Computed values

Hf3TiN2 (Amm2) / r2SCAN+DMFT at 600 K, paramagnetic / DMFT mass renormalization: 1.05 / DMFT electronic specific heat coefficient per formula unit: 6.4 mJ/(mol K²) / largest unscreened (instantaneous) local moment along one axis within DMFT: 1.48 μ_B / largest long-time local moment (z component, paramagnetic DMFT): 0.05 μ_B / gap in the paramagnetic DMFT spectral function: 0.0 eV